vdW-DF3-opt2 gives OsSbS (space group P21/c) a total magnetic moment of 0.00 μB per formula unit.
r2SCAN+rVV10 predicts that Ga8BiAs7 (space group F-43m) has a total magnetization per formula unit of 0.00 Bohr magnetons.